Computed values

C14H12O8SZn (space group P2/c, #13) / r2SCAN+rVV10 / dNN(H–O): 0.98 Å / dNN(H–C): 1.08 Å / dNN(C–O): 1.25 Å / NN C–C separation: 1.38 Å / dNN(O–S): 1.44 Å / dNN(Zn–O): 1.97 Å
Ge2 Mn2 Nd1 (space group I4/mmm, #139) / r2SCAN / dNN(Mn–Ge): 2.54 Å / dNN(Nd–Ge): 3.22 Å
Cd2 F7 K2 (space group Cmmm, #65) / r2SCAN / dNN(Cd–F): 2.25 Å / dNN(K–F): 2.54 Å
Ba1 Cr1 H6 Rb1 (space group F-43m, #216) / r2SCAN / dNN(Cr–H): 1.74 Å / dNN(Ba–H): 2.91 Å / dNN(Rb–H): 2.91 Å
Ag1 Cd1 Cs1 F6 (space group Imma, #74) / r2SCAN / dNN(Ag–F): 1.94 Å / dNN(Cd–F): 2.18 Å / dNN(Cs–F): 2.90 Å
Cs2 S4 Ti1 Zn1 (space group Fddd, #70) / r2SCAN+rVV10 / dNN(Ti–S): 2.26 Å / dNN(Zn–S): 2.34 Å / dNN(Cs–S): 3.58 Å
Cu1 Ge2 Pr1 (space group Cmcm, #63) / r2SCAN / dNN(Cu–Ge): 2.37 Å / dNN(Pr–Ge): 3.21 Å
CaBe2Ge2-type SrPd2Sb2 / r2SCAN / dNN(Pd–Sb): 2.65 Å / dNN(Sr–Pd): 3.49 Å